Calculated properties

| compound | space group | functional | reflectivity at 450 nm [%] | reflectivity at 550 nm [%] | reflectivity at 633 nm [%] | reflectivity at 650 nm [%] |
|---|---|---|---|---|---|---|
| HfCo7 | P4/mmm | r2SCAN meta-GGA | 59 | 62 | 62 | 62 |